[GGA-PBEsol] Sc-Co-In compound Sc2CoIn [P4/mmm, tetragonal]: shear modulus μ = 41 GPa, Young's modulus = 107 GPa
[r²SCAN] Mn-Co-Pt compound Mn6CoPt [P4/mmm, tetragonal]: shear modulus μ = 84.5 GPa, Young's modulus = 206 GPa, Poisson ratio = 0.22, density ρ = 9.00 g/cm³, bulk modulus (K) = 122 GPa, A^U = 0.84
[r²SCAN] tin molybdenum oxide (SnMoO4) [I4_1md, tetragonal]: shear modulus μ = 98.2 GPa, Young's modulus = 258 GPa, Poisson ratio = 0.31, density ρ = 6.55 g/cm³, bulk modulus (K) = 227 GPa, A^U = 1.8
[r²SCAN] Ba-Mg-Ag compound Ba2Mg6Ag3 [P-62m, hexagonal]: shear modulus μ = 11.9 GPa, Young's modulus = 31.6 GPa, Poisson ratio = 0.33, density ρ = 4.03 g/cm³, bulk modulus (K) = 31.3 GPa, A^U = 0.02